DFT results

Compound; Symmetry; Functional; Result
MgCuAu4Zn2; R-3m; DFT (r2SCAN); "energy above hull (E_hull) 11 meV/atom; cohesive energy of the solid 3.07 eV/atom; DOS at the Fermi level 0.25 per eV per atom; band-structure Sommerfeld coefficient γ_band 4.64 mJ/(mol K²); calculated density 13.31 g cm⁻³; formation energy with SOC -0.294 eV/atom"
Sc2MgBi; P4/mmm; DFT (r2SCAN); "energy above hull (E_hull) 89 meV/atom; cohesive energy of the solid 3.42 eV/atom; DOS at the Fermi level 0.14 per eV per atom; band-structure Sommerfeld coefficient γ_band 1.32 mJ/(mol K²); calculated density 5.64 g cm⁻³; formation energy with SOC -0.384 eV/atom"
NaCuPdF6; P4_2nm; DFT (r2SCAN); "energy above hull (E_hull) 29 meV/atom; cohesive energy of the solid 3.54 eV/atom; DOS at the Fermi level 0.13 per eV per atom; band-structure Sommerfeld coefficient γ_band 2.70 mJ/(mol K²); calculated density 4.52 g cm⁻³"
CsNpSeF2; Cmcm; r2SCAN+rVV10; "energy above hull (E_hull) 66 meV/atom; cohesive energy of the solid 4.96 eV/atom; DOS at the Fermi level 0.04 per eV per atom; band-structure Sommerfeld coefficient γ_band 0.45 mJ/(mol K²); calculated density 6.29 g cm⁻³; formation energy with SOC -2.890 eV/atom"
Sc3P2; Pnma; DFT (r2SCAN); "energy above hull (E_hull) 0.0 meV/atom; cohesive energy of the solid 5.20 eV/atom; DOS at the Fermi level 0.51 per eV per atom; band-structure Sommerfeld coefficient γ_band 6.05 mJ/(mol K²); calculated density 3.46 g cm⁻³"
Yb3H8; P-31m; DFT (r2SCAN); "energy above hull (E_hull) 22 meV/atom; cohesive energy of the solid 2.87 eV/atom; DOS at the Fermi level 1.04 per eV per atom; band-structure Sommerfeld coefficient γ_band 27.1 mJ/(mol K²); calculated density 8.51 g cm⁻³; formation energy with SOC -0.644 eV/atom"
LaY2Co; Cmcm; DFT (r2SCAN); "energy above hull (E_hull) 61 meV/atom; cohesive energy of the solid 4.22 eV/atom; DOS at the Fermi level 1.02 per eV per atom; band-structure Sommerfeld coefficient γ_band 9.56 mJ/(mol K²); calculated density 5.62 g cm⁻³"
CaAg10In2; Fmmm; DFT (r2SCAN); "energy above hull (E_hull) 73 meV/atom; cohesive energy of the solid 2.80 eV/atom; DOS at the Fermi level 0.29 per eV per atom; band-structure Sommerfeld coefficient γ_band 9.0 mJ/(mol K²); calculated density 8.70 g cm⁻³"
CaLaPt2Zn4; Amm2; DFT (r2SCAN); "energy above hull (E_hull) 34 meV/atom; cohesive energy of the solid 3.61 eV/atom; DOS at the Fermi level 0.48 per eV per atom; band-structure Sommerfeld coefficient γ_band 9.04 mJ/(mol K²); calculated density 8.83 g cm⁻³; formation energy with SOC -0.690 eV/atom"
PaFeAsN; P4/nmm; DFT (r2SCAN); "energy above hull (E_hull) 0.0 meV/atom; cohesive energy of the solid 5.94 eV/atom; DOS at the Fermi level 0.20 per eV per atom; band-structure Sommerfeld coefficient γ_band 1.92 mJ/(mol K²); calculated density 9.84 g cm⁻³; formation energy with SOC -1.276 eV/atom"
Li2LaPaTe4; P2/m; r2SCAN+rVV10; "energy above hull (E_hull) 51 meV/atom; cohesive energy of the solid 4.33 eV/atom; DOS at the Fermi level 0.31 per eV per atom; band-structure Sommerfeld coefficient γ_band 5.76 mJ/(mol K²); calculated density 6.16 g cm⁻³; formation energy with SOC -1.280 eV/atom"
SrPtBi2; Cmcm; r2SCAN+rVV10; "energy above hull (E_hull) 65 meV/atom; cohesive energy of the solid 3.91 eV/atom; DOS at the Fermi level 0.32 per eV per atom; band-structure Sommerfeld coefficient γ_band 3.04 mJ/(mol K²); calculated density 9.93 g cm⁻³; formation energy with SOC -0.566 eV/atom"
La2Ni4InP3; P-4m2; DFT (r2SCAN); "energy above hull (E_hull) 116 meV/atom; cohesive energy of the solid 4.78 eV/atom; DOS at the Fermi level 0.47 per eV per atom; band-structure Sommerfeld coefficient γ_band 11.1 mJ/(mol K²); calculated density 7.28 g cm⁻³"
GdMn4Al8; I4/mmm; DFT (r2SCAN); "energy above hull (E_hull) 0.0 meV/atom; cohesive energy of the solid 3.87 eV/atom; DOS at the Fermi level 0.45 per eV per atom; band-structure Sommerfeld coefficient γ_band 13.9 mJ/(mol K²); calculated density 4.82 g cm⁻³"
Ti4C3O; Cmmm; DFT (r2SCAN); "energy above hull (E_hull) 6 meV/atom; cohesive energy of the solid 7.05 eV/atom; DOS at the Fermi level 0.29 per eV per atom; band-structure Sommerfeld coefficient γ_band 5.52 mJ/(mol K²); calculated density 5.05 g cm⁻³"
Hf2PtCu; P21/m; DFT (r2SCAN); "energy above hull (E_hull) 3 meV/atom; cohesive energy of the solid 6.27 eV/atom; DOS at the Fermi level 0.57 per eV per atom; band-structure Sommerfeld coefficient γ_band 5.36 mJ/(mol K²); calculated density 14.33 g cm⁻³; formation energy with SOC -0.706 eV/atom"